DFT results

[PET-OMat-S (machine-learned potential)] Na4BN2Cl in P4/mmm: unit cell volume (8 atoms) = 209.5 Å³, volume per atom = 26.18 Å³
[SevenNet-0 (machine-learned potential)] ordered Sn0.5Si0.5O2 in Pmmm: cell volume (12 atoms) = 124.3 Å³, volume per atom = 10.36 Å³
[PET-OMat-S (machine-learned potential)] Cu4Zr3Sc in P4/mmm: unit cell volume (Z = 1) = 138.9 Å³, volume per atom = 17.36 Å³
[SevenNet-l3i5 (machine-learned potential)] Pt2BaSe3 in P4_12_12: cell volume = 665.2 Å³, number of atoms in the cell = 24
[DFT (PBEsol)] Al2Ga2N3P in R3m: unit cell volume (hexagonal axes, 24 atoms) = 306.8 Å³
[SevenNet-0 (machine-learned potential)] DyAlO3 in R-3c: volume of the unit cell (hexagonal axes, Z = 6) = 310.5 Å³
[r²SCAN+rVV10] AlRbGe2O6 in C2/m: conventional cell volume = 282.0 Å³, number of formula units Z = 2
[r2SCAN meta-GGA] CuNa2As in Cmcm: unit-cell volume (Z = 4) = 331.0 Å³
[HSE06 hybrid DFT] PtFe2Mn in I4/mmm (remark: not the ground state): unit cell volume = 115.0 Å³, number of atoms in the cell = 8
[r2SCAN meta-GGA] Sr2BeTiO5 in Imma: unit-cell volume = 425.9 Å³, number of atoms in the cell = 36
[r2SCAN meta-GGA] chalcopyrite magnesium germanium diarsenide: conventional cell volume = 394.2 Å³, number of atoms in the cell = 16
[DFT (PBE)] CuOs2Ta5 in R-3m: volume of the unit cell (hexagonal axes) = 394.1 Å³, number of atoms in the cell = 24, volume per atom = 16.42 Å³